First-principles data

formula; space group; theory; enthalpy of formation [eV/atom]; experiment
Ni31Si12; P321; r2SCAN meta-GGA; -0.47; formation enthalpy -1850 kJ/mol, or -0.4459 eV/atom
Ag2RaCl6; Immm; PET-MAD-S 1.6 (machine-learned potential); -1.33; -
Ba2NiTe3O12; R-3m; r2SCAN+U; -1.72; -
Ta2Sr4O9; P-3c1; r2SCAN meta-GGA; -3.24; -